{"compound": "rock-salt SnTe", "space_group": "Fm-3m", "method": "PET-OMAD-S (machine-learned potential)", "unit cell volume [Å³]": 247.8, "number of formula units Z": 4}